Task: estimate the r2SCAN meta-GGA result for Y2Pd5Zn5 (Pmmm).
Answer: product of resistivity and electron mean free path along the least favourable axis 16.7 ×10⁻¹⁶ Ω m²

Task: estimate the r2SCAN meta-GGA result for BaPd2P4 (I4/mmm).
Answer: product of resistivity and electron mean free path along the least favourable axis 38.7 ×10⁻¹⁶ Ω m²

Q: What does r2SCAN+rVV10 give for Ba2RhSbN (P4/mmm)?
A: The product of resistivity and electron mean free path along the least favourable axis is 80.8 ×10⁻¹⁶ Ω m².

Q: What does r2SCAN meta-GGA give for NiIrB (Fdd2)?
A: The product of resistivity and electron mean free path along the least favourable axis is 22.9 ×10⁻¹⁶ Ω m² and the spin polarization P of the electric current is 18 %.

Q: What does r2SCAN+rVV10 give for RuOI2 (Immm)?
A: The product of resistivity and electron mean free path along the least favourable axis is 219 ×10⁻¹⁶ Ω m².

Task: estimate the r2SCAN meta-GGA result for Hf2ZrNi2Pd2Sb4 (Pm).
Answer: product of resistivity and electron mean free path along the least favourable axis 140 ×10⁻¹⁶ Ω m²

Q: What does r2SCAN meta-GGA give for Pd5InBi2 (I4/mmm)?
A: The product of resistivity and electron mean free path along the least favourable axis is 16.9 ×10⁻¹⁶ Ω m².

Task: estimate the r2SCAN meta-GGA result for YCo2SiC (Cmcm).
Answer: product of resistivity and electron mean free path along the least favourable axis 27.7 ×10⁻¹⁶ Ω m²

Task: estimate the r2SCAN meta-GGA result for Mg5Zn2In (I4/mcm).
Answer: product of resistivity and electron mean free path along the least favourable axis 13.7 ×10⁻¹⁶ Ω m²

Q: What does r2SCAN meta-GGA give for AgZnGa2 (C2/c)?
A: The product of resistivity and electron mean free path along the least favourable axis is 14.4 ×10⁻¹⁶ Ω m².

Q: What does r2SCAN meta-GGA give for FeNiRh6 (P4/mmm)?
A: The product of resistivity and electron mean free path along the least favourable axis is 6.83 ×10⁻¹⁶ Ω m² and the spin polarization P of the electric current is 16 %.

Task: estimate the r2SCAN meta-GGA result for FeRuSi2 (Pmma).
Answer: product of resistivity and electron mean free path along the least favourable axis 37.1 ×10⁻¹⁶ Ω m²